DFT results

r²SCAN run on HfO5Te in C2/c finished: entropy of lattice vibrations at 50 K = 7.0 J/(mol K), entropy of lattice vibrations at 100 K = 30.1 J/(mol K), entropy of lattice vibrations at 200 K = 82.6 J/(mol K), entropy of lattice vibrations at 298 K = 128.1 J/(mol K), entropy of lattice vibrations at 600 K = 229.6 J/(mol K), entropy of lattice vibrations at 1000 K = 313.6 J/(mol K)
r2SCAN+U run on iron zirconium oxide (Fe2ZrO5) in Cmcm finished: entropy of lattice vibrations at 50 K = 7.2 J/(mol K), entropy of lattice vibrations at 100 K = 31.2 J/(mol K), entropy of lattice vibrations at 200 K = 93.6 J/(mol K), entropy of lattice vibrations at 298 K = 148.8 J/(mol K), entropy of lattice vibrations at 600 K = 268.8 J/(mol K), entropy of lattice vibrations at 1000 K = 366.4 J/(mol K)
r²SCAN run on palladium indium gallium oxide (PdIn6Ga2O8) in Fm-3m finished: entropy of lattice vibrations at 50 K = 34 J/(mol K), entropy of lattice vibrations at 100 K = 117 J/(mol K), entropy of lattice vibrations at 200 K = 279 J/(mol K), entropy of lattice vibrations at 298 K = 410 J/(mol K), entropy of lattice vibrations at 600 K = 678 J/(mol K), entropy of lattice vibrations at 1000 K = 887 J/(mol K)
r²SCAN run on Pt5AgSi in P4/mmm finished: entropy of lattice vibrations at 50 K = 40.6 J/(mol K), entropy of lattice vibrations at 100 K = 110.6 J/(mol K), entropy of lattice vibrations at 200 K = 209.3 J/(mol K), entropy of lattice vibrations at 298 K = 273.7 J/(mol K), entropy of lattice vibrations at 600 K = 392.7 J/(mol K), entropy of lattice vibrations at 1000 K = 480.9 J/(mol K)
r²SCAN run on BaPd(SeO3)2 in C2/c finished: entropy of lattice vibrations at 50 K = 37 J/(mol K), entropy of lattice vibrations at 100 K = 93 J/(mol K), entropy of lattice vibrations at 200 K = 186 J/(mol K), entropy of lattice vibrations at 298 K = 257 J/(mol K), entropy of lattice vibrations at 600 K = 407 J/(mol K), entropy of lattice vibrations at 1000 K = 528 J/(mol K)
r2SCAN+rVV10 run on ordered Mg0.5Zn0.5Te in Pmn2_1 finished: entropy of lattice vibrations at 50 K = 14.0 J/(mol K), entropy of lattice vibrations at 100 K = 32.8 J/(mol K), entropy of lattice vibrations at 200 K = 60.8 J/(mol K), entropy of lattice vibrations at 298 K = 79.2 J/(mol K), entropy of lattice vibrations at 600 K = 113.0 J/(mol K), entropy of lattice vibrations at 1000 K = 138.4 J/(mol K)
r²SCAN run on AgCuGeSe3 in Cc finished: entropy of lattice vibrations at 50 K = 43.8 J/(mol K), entropy of lattice vibrations at 100 K = 102.6 J/(mol K), entropy of lattice vibrations at 200 K = 187.8 J/(mol K), entropy of lattice vibrations at 298 K = 243.6 J/(mol K), entropy of lattice vibrations at 600 K = 345.6 J/(mol K), entropy of lattice vibrations at 1000 K = 421.8 J/(mol K)
r²SCAN run on Ca7Cl2H12 in P-6 finished: entropy of lattice vibrations at 50 K = 15 J/(mol K), entropy of lattice vibrations at 100 K = 78 J/(mol K), entropy of lattice vibrations at 200 K = 200 J/(mol K), entropy of lattice vibrations at 298 K = 302 J/(mol K), entropy of lattice vibrations at 600 K = 554 J/(mol K), entropy of lattice vibrations at 1000 K = 790 J/(mol K)
r²SCAN run on CuGe2P3 in Imm2 finished: entropy of lattice vibrations at 50 K = 12.6 J/(mol K), entropy of lattice vibrations at 100 K = 43.8 J/(mol K), entropy of lattice vibrations at 200 K = 106.8 J/(mol K), entropy of lattice vibrations at 298 K = 156.0 J/(mol K), entropy of lattice vibrations at 600 K = 253.2 J/(mol K), entropy of lattice vibrations at 1000 K = 327.6 J/(mol K)
r2SCAN+rVV10 run on BN in P-6m2 finished: entropy of lattice vibrations at 50 K = 0.6 J/(mol K), entropy of lattice vibrations at 100 K = 2.6 J/(mol K), entropy of lattice vibrations at 200 K = 8.0 J/(mol K), entropy of lattice vibrations at 298 K = 14.4 J/(mol K), entropy of lattice vibrations at 600 K = 33.4 J/(mol K), entropy of lattice vibrations at 1000 K = 53.6 J/(mol K) [lab value: BN (hexagonal, P63/mmc): standard entropy = 14.8 J/(mol K) (298 K)]
r²SCAN run on N2SZr2 in P-3m1 finished: entropy of lattice vibrations at 50 K = 4.0 J/(mol K), entropy of lattice vibrations at 100 K = 21.0 J/(mol K), entropy of lattice vibrations at 200 K = 62.0 J/(mol K), entropy of lattice vibrations at 298 K = 97.5 J/(mol K), entropy of lattice vibrations at 600 K = 173.0 J/(mol K), entropy of lattice vibrations at 1000 K = 234.0 J/(mol K)
r²SCAN run on calcium manganese tungsten nitride (Ca2MnWN4) in Pmn2_1 finished: entropy of lattice vibrations at 50 K = 12.8 J/(mol K), entropy of lattice vibrations at 100 K = 44.0 J/(mol K), entropy of lattice vibrations at 200 K = 110.4 J/(mol K), entropy of lattice vibrations at 298 K = 166.4 J/(mol K), entropy of lattice vibrations at 600 K = 285.6 J/(mol K), entropy of lattice vibrations at 1000 K = 382.4 J/(mol K)